formula & symmetry & case & method & energy relative to the unstrained cell [meV/atom] & mean in-plane stress, positive in tension [GPa] \\
\hline
wurtzite GaN & P63mc & -2% biaxial strain in the (0001) plane & SevenNet-0 (machine-learned potential) & 11.79 & -8.280 \\